Q: What does r2SCAN+U give for fairfieldite (Ca$_2$Mn(PO$_4$)$_2$·2H$_2$O) (at 300 K)?
A: The frequency below which phonons contribute 50% of κ$_L$ is 76 cm⁻¹ and the frequency below which phonons contribute 90% of κ$_L$ is 206 cm⁻¹.